SrI2 (Pnma) by r²SCAN+rVV10 and r²SCAN => wavenumber of the most intense infrared band 111 1/cm, maximum IR mode intensity 82.8 km/mol, total IR intensity 260 km/mol, highest polar LO phonon frequency 153 1/cm
Sr2TbAlSe5 (Cmc2_1), Al_Tb center by r²SCAN+rVV10 with HSE06 band edges => non-4f unpaired-electron count for net charge +1 1, non-4f unpaired-electron count for net charge 0 0.00
Y2SbTe (R3m) by r²SCAN+rVV10 => tellurium 5s band centre (filled states only, Fermi level at zero) -12.22 eV, Te 5p orbital occupancy per atom 4.6, tellurium 5p band centre (filled states only, Fermi level at zero) -3.87 eV
SrAsH (R3m), (0001) plane strained biaxially by +1.5%, remaining dimensions unchanged by DFT (PBEsol) => mh* (harmonic average over directions) 0.229 m₀, median energy of optical excitations 3.622 eV, elastic strain energy 2.567 meV per atom, average in-plane normal stress (+ tensile, − compressive) 1.304 GPa
Sc6Zn5Sn (Cmmm) by DFT (r2SCAN) (remark: metallic, and in good metals electrons carry most of the heat) => B/G 1.87, compressional wave velocity 5.17 km/s, shear wave velocity 2.89 km/s, average speed of sound 3.22 km/s, θD 358 K, κL,min 0.85 W/mK
ZrTa5 (Cmmm) by DFT (r2SCAN) => zirconium electric field gradient (Vzz) 3.84 ×10²¹ V/m², Zr-site field-gradient asymmetry parameter 0.28, absolute value of the nuclear quadrupole coupling constant of zirconium 16.3 MHz, highest-frequency Zr NQR line 4.83 MHz
Ca2CoSi (R3m) by r²SCAN+rVV10 => cobalt electric field gradient (Vzz) 2.48 ×10²¹ V/m², Co-site field-gradient asymmetry parameter 0.61, absolute value of the nuclear quadrupole coupling constant of cobalt 25.2 MHz, highest-frequency Co NQR line 5.19 MHz, silicon electric field gradient (Vzz) 4.36 ×10²¹ V/m², Si-site field-gradient asymmetry parameter 0.05
Sr3Pd2O5 (Immm), interstitial H by r²SCAN, against HSE06's band edges => ΔE_form(H_i, q = +1) at the VBM -0.95 eV
C10H12CdN4O4(010) surface (P-1), H-terminated, with C, 2 H and C beneath, from the bulk band edges by r²SCAN+rVV10 => surface electron affinity χ 1.64 eV
CuAlP2Se6 (R3), small electron polaron by r²SCAN+rVV10 (remark: no self-trapped carrier was found) => stabilisation energy of the self-trapped state 0.00 eV
MoTeSe (P-6m2) by r²SCAN+rVV10 => in-plane electron effective mass m*ab 0.47 m₀
Ca4SiN4 (P2_1/c), for T = 600 K by DFT (r2SCAN) => ω at 50% κph accumulation (100 nm grains) 72 1/cm, ω at 90% κph accumulation (100 nm grains) 263 1/cm
CaV3Sb4 (Fmmm) by DFT (r2SCAN) => PDOS(EF) of calcium 3d orbitals per eV per atom of Ca 0.15, PDOS(EF) of vanadium 3d orbitals per eV per atom of V 0.81, PDOS(EF) of antimony 5s orbitals per eV per atom of Sb 0.012, PDOS(EF) of antimony 5p orbitals per eV per atom of Sb 0.17
Sc4Rh3 (R-3m) by DFT (r2SCAN) => spectral position of the reflectivity minimum 390 nm, reflectance at the local minimum of the reflection spectrum 35 %
CaYRh2Zn (Imm2) by DFT (r2SCAN) (remark: metallic, and in good metals electrons carry most of the heat) => B/G 2.78, compressional wave velocity 4.62 km/s, shear wave velocity 2.28 km/s, average speed of sound 2.56 km/s, θD 282 K, κL,min 0.70 W/mK
melt-quenched amorphous germanium-tellurium-selenium (23 at.% Ge, 9 at.% Te and 68 at.% Se) by r²SCAN with HSE06's shift (remark: a learned potential made the glass) => index of refraction (n) for 1550 nm light 2.557